Computed values

When La3Ga5HfO14 [P321] is calculated with an estimate of Ce³⁺'s light (r2SCAN+U ΔSCF and a learned potential's force constants, scaled to measurement), the estimated Ce³⁺ 5d→4f emission energy is 3.23 eV.